Computed values

Ca2Co2NiGe2 in Pmma by DFT (PBE) → net magnetic moment 0.29 μB/formula unit
cubic PdHgSn in F-43m by DFT (r2SCAN) → total magnetic moment 0.00 μB per formula unit
hexagonal LuCuIn in P-62m by DFT (r2SCAN) → total magnetic moment per formula unit 0.00 μB
orthorhombic BaRhSb₂ in Cmcm by DFT (PBEsol) → net magnetic moment 0.00 μB per formula unit
NiH in P63mc by DFT (r2SCAN) → total spin moment per formula unit 0.00 μB
MnTiO₃-I by hybrid DFT (HSE06) → total spin moment 0.00 μB/formula unit
rhombohedral Co₃Zn in R-3m by HISS (remark: another spin order may be lower) → total magnetic moment per formula unit 5.51 μB
orthorhombic BaSrAl₂ in Amm2 by DFT (r2SCAN) → magnetic moment 0.25 μB/formula unit
trigonal TlAuS₂ in P3₁21 by r2SCAN+rVV10 → net moment per formula unit 0.00 μB
cubic PaPt₃ in Pm-3m by DFT (r2SCAN) → total magnetic moment 1.0 μB/formula unit
hexagonal Nb₃MoN₄ in P-6m2 by DFT (r2SCAN) → net magnetic moment 0.00 μB per formula unit
Zr2NBr2 in P-3m1 by r2SCAN+rVV10 → total magnetic moment per formula unit 0.00 μB
orthorhombic BaCaMgP₂ in Cmc2₁ by r2SCAN+rVV10 → magnetic moment 0.00 μB/formula unit
cubic Hf₃TlN in Pm-3m by DFT (r2SCAN) → net magnetic moment 0.00 μB/formula unit
Ac2PdGe in Fm-3m by DFT (r2SCAN) → total magnetic moment per formula unit 0.00 μB
MoTe2 in P21/m by r2SCAN+rVV10 → total spin moment 0.00 μB/formula unit